First-principles data

According to MS-PBEl, Cr1 Pt5 (Cmmm) has a DOS near EF (about ±0.2 eV) of 1.147 states/eV per atom, a spin polarization near the Fermi level of 31.73 % and a maximum local spin moment of 2.748 μ_B.

According to r2SCAN+rVV10, AgAu2SnTe4 (I-42m) has an electric field gradient Vzz at Ag of 1.38 ×10²¹ V/m², an asymmetry parameter η of the Ag EFG tensor of 0.00, an electric field gradient Vzz at Sn of -0.03 ×10²¹ V/m², an electric field gradient Vzz at Te of 32.6 ×10²¹ V/m² and an asymmetry parameter η of the Te EFG tensor of 0.42.

According to r2SCAN, Au1 S1 Se2 Sr1 Y1 (Cmcm) has a band gap pressure coefficient of 12.4 meV/GPa, a theoretical derivative of the band gap with respect to ln V of -0.70 eV, a theoretical dE_g^dir/d ln V of -0.70 eV and a hydrostatic bulk modulus of 56.5 GPa.

At the r2SCAN level, Co1 Ga6 Y1 (P4/mmm) shows a real permittivity ε′ at 633 nm of 1.1 and an imaginary permittivity ε″ at 633 nm of 27.

At the HSE12s level, Mn3N (P6322) shows a maximum local spin moment of 3.365 μ_B.

At the r2SCAN level, Au1 Ca3 Pt1 (P21/c) shows a resistivity–mean free path product along the worst axis of 41.8 ×10⁻¹⁶ Ω m².

According to r2SCAN+rVV10 with HSE06 band edges, Cu2CdSnTe4(001)/zinc telluride (110), coincidence cell 2 has a hole barrier from the film into the substrate of 1.05 eV and an electron barrier from the substrate into the film of -0.472 eV.

According to r2SCAN, Ga13 Ta5 (Cmmm) has a mean atoms-in-molecules (AIM) basin volume for Ta of 16.1 Å3 and a mean atoms-in-molecules (AIM) basin volume for Ga of 15.6 Å3.

According to r2SCAN+DMFT at 600 K with a fixed double counting, TaAs (tantalum arsenide) (I41md) has a share of the density of states projected onto magnetic ions at the poorer gap edge in dynamical mean-field theory (0 if there is no gap or a wide band sets it) of 0.00 %.

At the r2SCAN level, Ba2 Bi2 Cu1 F14 Zn1 (C2/c) shows an energy above the convex hull of 52 meV atom⁻¹, a cohesive energy of the solid of 4.26 eV atom⁻¹, a mass density of 5.92 g cm⁻³ and a spin-orbit-corrected formation energy per atom of -2.883 eV atom⁻¹.

According to r2SCAN+rVV10 shifted to the HSE06 gap, Hf1 Rb2 S2 Te1 (Cmcm) has a long-wavelength refractive index of 2.22, an optical permittivity ε_opt of 4.91, a refractive index at 589 nm of 2.40, a long-wavelength refractive-index anisotropy of 0.152, a birefringence at 589 nm of 0.244 and a direct optical absorption onset E_onset at 1 μm⁻¹ of 2.69 eV.

According to r2SCAN, HgAl2Se4 (Fd-3m) has a phonon cut-off frequency ν_max of 371 cm⁻¹, a mean phonon frequency of 169 cm⁻¹, a Debye temp. (from avg. phonon frequency) of 325 K, a width of the largest phonon bandgap of 17 cm⁻¹, a ZPVE of 31.5 meV atom⁻¹ and a specific heat capacity at constant volume cV (T = 298 K) of 0.286 J g⁻¹ K⁻¹.